DFT results

[r²SCAN] NiGaSi [P4/nmm] (remark: metallic, and in good metals electrons carry most of the heat): bulk modulus divided by modulus of rigidity = 2.80, v_l = 5.88 km s⁻¹, transverse acoustic velocity = 2.90 km s⁻¹, mean acoustic wave velocity = 3.25 km s⁻¹, θ_Debye = 404 K, κ_min = 1.1 W m⁻¹ K⁻¹
[r2SCAN+rVV10 with HSE06 band edges] P2/c YTaO₄(001) on an I4̄2m Cu₂CdSnTe₄(101) substrate: E_v(YTaO₄) - E_v(Cu₂CdSnTe₄) = -3.73 eV, E_c(YTaO₄) - E_c(Cu₂CdSnTe₄) = 1.39 eV
[HSE] Fe₃Pa(BO₃)₄ [P1, no. 1]: calculated E_g^dir = 1.47 eV, calculated band gap including spin-orbit coupling = 1.20 eV
[r²SCAN] BiSc₆S₃ [P2₁/m, no. 11]: enthalpy of formation = -1.38 eV atom⁻¹
[r²SCAN] Ge(SeO₃)₂ [P2₁/c, no. 14], temp. 600 K: median free path ℓ of the phonons that carry heat = 26 nm, median v_g of heat-carrying phonons = 2.8 km s⁻¹, median lifetime of heat-carrying phonons = 8.3 ps
[r²SCAN] m-HfO₂, substitutional C impurity at the O site paired with a substitutional Nb impurity at the Hf site (C_O–Nb_Hf) (remark: C_O–Nb_Hf(+7) may not be converged; the host may rearrange around C_O(+6); C_O(+6) may not be converged): complex binding energy for (C_O-Nb_Hf)⁷⁺ from C_O⁶⁺ + Nb_Hf⁺ (energy cost of separating the pair) = -1.06 eV
[r²SCAN] ThGeO₄ [I4₁/amd, no. 141], (310) facet: surface energy = 1.07 J/m2
[r2SCAN+rVV10] YAlSe₃ [Cmc2₁, no. 36]: bulk modulus = 28.5 GPa
[r²SCAN] Mg3Al [I4/mmm]: Al-3p N(E_F) per eV per Al atom = 0.58
[HSE] TiNbSbO₆ [P1̄, no. 2]: enthalpy of formation = -2.49 eV atom⁻¹
[GGA-PBEsol] V5Ru4Co [P4/mmm], -0.75% biaxial strain in the (001) plane: cell volume per atom = 12.7 Å3/atom
[r2SCAN+rVV10] C₂₀H₂₄N₄O₆ [P1̄, no. 2]: effective hole mass 19° away from the [111̄] direction = 6.2 m0, m_h* (34° from a*) = 17 m0
[r²SCAN] TiRh₆Zn₅ [Cmmm, no. 65]: bulk modulus B_0 = 200 GPa
[r²SCAN] LaRhGe2 [Cmcm]: average Bader volume per La atom = 22.1 Å^3, average Bader volume per Rh atom = 20.1 Å^3, average Bader volume per Ge atom = 20.2 Å^3
[r2SCAN with HSE06 band edges] orthorhombic ZnGeN₂ [Pna2₁, no. 33], Zn on the Ge site (Zn_Ge), in equilibrium with the competing phases the host would decompose into: formation energy in the -1 charge state with the Fermi level at the valence band maximum = 4.85 eV, formation energy in the -2 charge state with the Fermi level at the valence band maximum = 6.57 eV
[r²SCAN] MgGa₂SeSTe₂ [P1, no. 1]: lowest optical phonon frequency at Γ (imaginary shown as negative) = 63.55 cm-1, mean electronic dielectric constant ε_∞ = 6.518, n_∞ (orientational average) = 2.553
[r2SCAN, against HSE06's band edges] Li₃PaS₄ [P2/c, no. 13], substitutional P impurity at the S site (P_S): classical carrier capture barrier ΔE_b = 0.41 eV, acceptor-related photoluminescence band maximum ħω_max = 0.91 eV
[r²SCAN] Ca4IrAg [C2/c]: plasma energy = 2.83 eV, RMS Fermi velocity = 4.07 ×10⁵ m/s, electrical resistivity times electron MFP = 26.5 ×10⁻¹⁶ Ω m², lowest free-carrier plasma energy = 2.52 eV, maximum plasma energy ħω_p = 3.32 eV, resistivity scaling figure of merit ρλ for the best axis = 19.4 ×10⁻¹⁶ Ω m²
[r2SCAN+rVV10] Ag₃SbO₄ [P4₁22, no. 91]: net magnetic moment μ = 0.00 μB per atom
[r²SCAN] CaScRh₂ [P4/mmm, no. 123]: wavelength of the dip in R(λ) = 400 nm, reflectance R(λ_dip) = 29 %
[HSE06+D3(BJ)] Zr₃S₄Te₂ [P3m1, no. 156]: density of states within about 0.2 eV of the Fermi energy = 0.159 states/eV per atom, G_Hill = 28.71 GPa, Hill Young's modulus E_H = 69.87 GPa, elastic modulus C11 = 116.2 GPa, elastic modulus C12 = 22.87 GPa, elastic modulus C13 = 13.83 GPa
[GLLB-SC] delafossite CuInO2 [R-3m], +1.2% shear strain between [11-20] and [1-100]: calculated band gap = 1.62 eV
[r²SCAN] Y₂O₂Te [P3̄m1, no. 164]: mass density = 5.89 g/cm3, cohesive energy = 6.41 eV atom⁻¹
[HSE] MgTi [P4/nmm], (101) surface, 16.4 Å film: density of states within about 0.2 eV of the Fermi energy = 0.369 states/eV per atom
[r2SCAN+rVV10] PtS₂/ZrNBr bilayer: adhesion energy = 13.94 meV Å⁻², interlayer distance = 3.427 Å, interlayer dipole step = 0.099 eV
[r²SCAN] Ti₂GeWN₆ [P2₁/c, no. 14]: mass density = 5.97 g/cm3, cohesive energy = 5.97 eV atom⁻¹, electronic density of states at the Fermi level N(E_F) = 0.12 per eV per atom
[HSE06+D3] NaHgCdGaPo₄ [I4̄, no. 82]: calculated band gap = 0.27 eV
[r²SCAN] Ca3Ag4Al4 [I-43m]: ratio of absorption cross-section to particle volume for a small sphere suspended in water at wavelengths of 400 to 700 nm = 20 μm²/μm³, ratio of absorption cross-section to particle volume for a small sphere suspended in water at wavelengths of 700 to 1350 nm = 4.5 μm²/μm³
[r2SCANh] wolframite-type InVO₄: calculated band gap = 2.78 eV
[r²SCAN] KAsF₆ [R3̄, no. 148]: STH binding energy = 1.57 eV, depth of the hole polaron level = 4.19 eV
[HSE] Li4SnSiS6 [P1], +4.5% uniaxial strain along [100]: calculated minimum direct band gap = 3.497 eV, median optical transition energy E_med = 7.886 eV, strain energy per atom = 6.503 meV/atom, applied uniaxial stress (σ > 0 for tension) = 2.350 GPa
[r2SCAN+U] Li2CdCoF6 [R3]: local magnetic moment on Co = 2.64 μ_B